{"compound": "GeSi5", "space_group": "Imm2", "system": "at 2 GPa", "method": "r2SCAN", "maximum distance from Ge to its first-shell neighbors [Å]": 2.386, "ΔV/V0 [%]": -2.028}